Simulation summary

Compound & Space group & Functional & Result \\
\hline
Ta6WFe5 & Cmmm & DFT-r2SCAN & rigidity modulus 87.7 GPa; Young's modulus E 230 GPa; Poisson ratio (ν) 0.31; ρ 14.5 g cm⁻³; bulk modulus 204 GPa; A^U 0.03 \\
tetragonal CdSiAs₂ (cadmium silicon diarsenide) & #112 & r2SCAN+rVV10 & rigidity modulus 32 GPa; Young's modulus E 84 GPa \\
monoclinic BaCuP₃Si₂ & #11 & DFT-r2SCAN & rigidity modulus 26.9 GPa; Young's modulus E 66.3 GPa; Poisson ratio (ν) 0.23; ρ 3.80 g cm⁻³; bulk modulus 39.5 GPa; A^U 1.5 \\
MgIn2Se4 & Fd-3m & r2SCAN+rVV10 & rigidity modulus 21.2 GPa; Young's modulus E 57.1 GPa; Poisson ratio (ν) 0.34; ρ 5.26 g cm⁻³; bulk modulus 61.3 GPa; A^U 1.8 \\
MnFeAs & P-62m & DFT-r2SCAN & rigidity modulus 48 GPa; Young's modulus E 120 GPa \\
monoclinic GeO₆Te₂ & #14 & DFT-r2SCAN & rigidity modulus 25 GPa; Young's modulus E 62 GPa \\
orthorhombic Mn₅Co₆Si (manganese cobalt silicide) & #71 & DFT-r2SCAN & rigidity modulus 128 GPa; Young's modulus E 321 GPa \\
Ti5Ge3 & P63/mcm & DFT-r2SCAN & rigidity modulus 89 GPa; Young's modulus E 219 GPa \\
rhombohedral LiY₃Te₄ (lithium yttrium telluride) & #166 & r2SCAN+rVV10 & rigidity modulus 24 GPa; Young's modulus E 61 GPa \\
rhombohedral CoN₃₂Si₁₅ & #148 & DFT-r2SCAN & rigidity modulus 356 GPa; Young's modulus E 797 GPa \\
rhombohedral intermetallic Ta₂MnFe₃ & #166 & DFT-r2SCAN & rigidity modulus 116 GPa; Young's modulus E 289 GPa; Poisson ratio (ν) 0.25; ρ 12 g cm⁻³; bulk modulus 190 GPa; A^U 0.09 \\
hexagonal intermetallic Hf₃Zr₃MnBi₂ & #189 & DFT-r2SCAN & rigidity modulus 56.0 GPa; Young's modulus E 143 GPa; Poisson ratio (ν) 0.27; ρ 10.6 g cm⁻³; bulk modulus 103 GPa; A^U 0.48 \\
Ta10Te5Se13 & Cm & r2SCAN+rVV10 & rigidity modulus 40 GPa; Young's modulus E 100 GPa \\
triclinic AsInSSe₃ & #1 & r2SCAN+rVV10 & rigidity modulus 11.7 GPa; Young's modulus E 30.0 GPa; Poisson ratio (ν) 0.28; ρ 4.56 g cm⁻³; bulk modulus 21.8 GPa; A^U 2.6 \\
Re3Se4Br & P21/c & r2SCAN+rVV10 & rigidity modulus 18 GPa; Young's modulus E 44 GPa \\
Ba3Cu2Ga3 & C2/m & DFT-r2SCAN & rigidity modulus 16.1 GPa; Young's modulus E 41.4 GPa; Poisson ratio (ν) 0.29; ρ 5.44 g cm⁻³; bulk modulus 31.8 GPa; A^U 1.4 \\
tetragonal B₃Cu₂LiS₆ & #122 & r2SCAN+rVV10 & rigidity modulus 59 GPa; Young's modulus E 150 GPa \\
orthorhombic Sr₂Sb₂O₇ (strontium pyroantimonate) & #74 & DFT-r2SCAN & rigidity modulus 89 GPa; Young's modulus E 222 GPa \\
cubic Ag₃VS₄ (silver vanadium sulfide) & #215 & r2SCAN+rVV10 & rigidity modulus 9 GPa; Young's modulus E 24 GPa \\
orthorhombic AsFO₄Sn & #62 & DFT-r2SCAN & rigidity modulus 32.9 GPa; Young's modulus E 82.1 GPa; Poisson ratio (ν) 0.25; ρ 4.72 g cm⁻³; bulk modulus 38.4 GPa; A^U 4.3 \\
tetragonal GeO₈Zr₃ & #121 & r2SCAN+rVV10 & rigidity modulus 69 GPa; Young's modulus E 189 GPa \\
orthorhombic ZrIrGe (zirconium iridium germanide) & #62 & DFT-r2SCAN & rigidity modulus 97.3 GPa; Young's modulus E 251 GPa; Poisson ratio (ν) 0.29; ρ 11.7 g cm⁻³; bulk modulus 199 GPa; A^U 0.07 \\
orthorhombic intermetallic Hf₃Co & #63 & DFT-r2SCAN & rigidity modulus 40 GPa; Young's modulus E 108 GPa \\
orthorhombic NdCoSi₂ (neodymium cobalt silicide) & #63 & DFT-r2SCAN & rigidity modulus 67.0 GPa; Young's modulus E 171 GPa; Poisson ratio (ν) 0.27; ρ 6.29 g cm⁻³; bulk modulus 125 GPa; A^U 0.17 \\
triclinic CuS₂₄Sc₂₃Se₂₄ & #1 & DFT-r2SCAN & rigidity modulus 29 GPa; Young's modulus E 75 GPa \\
orthorhombic Al₂GaHf₃PdRh₂ & #38 & DFT-r2SCAN & rigidity modulus 58.4 GPa; Young's modulus E 157 GPa; Poisson ratio (ν) 0.34; ρ 10.6 g cm⁻³; bulk modulus 160 GPa; A^U 2.2 \\
orthorhombic AgN₇P₄ & #31 & DFT-r2SCAN & rigidity modulus 76.0 GPa; Young's modulus E 186 GPa; Poisson ratio (ν) 0.23; ρ 3.99 g cm⁻³; bulk modulus 113 GPa; A^U 0.57 \\
cubic OSe₃Zn₄ & #215 & DFT-r2SCAN & rigidity modulus 31 GPa; Young's modulus E 83 GPa \\
tetragonal Sn₁₃O₂₄ (tin oxide) & #84 & DFT-r2SCAN & rigidity modulus 77 GPa; Young's modulus E 199 GPa \\
monoclinic K₂Ni₃F₈ (potassium nickel fluoride) & #12 & r2SCAN+U & rigidity modulus 18 GPa; Young's modulus E 49 GPa \\
La3AuGeS7 & P63 & DFT-r2SCAN & rigidity modulus 33.8 GPa; Young's modulus E 86.5 GPa; Poisson ratio (ν) 0.28; ρ 5.39 g cm⁻³; bulk modulus 66.0 GPa; A^U 0.03 \\
tetragonal La₈RhGe₅ (lanthanum rhodium germanide) & #82 & DFT-r2SCAN & rigidity modulus 24 GPa; Young's modulus E 63 GPa \\